First-principles data

Formula; Space group; Method; Result
Cd1 Mg3 S4; Cm; TPSS; "cell volume V 379.7 Å³; number of formula units Z 2"
Zr2Pt2GePb; R3m; DFT (PBEsol); "unit cell volume (hexagonal axes, 18 atoms) 372.0 Å³; volume per atom 20.67 Å³"
antiperovskite La3AlN; Pm-3m; DFT (PBEsol); "volume of the conventional unit cell 127.4 Å³; number of atoms in the cell 5; volume per atom 25.48 Å³"
Cu1 Sc1 Te2; I-42d; r2SCAN+rVV10; "unit cell volume 479.0 Å³; number of atoms in the cell 16; volume per atom 29.94 Å³"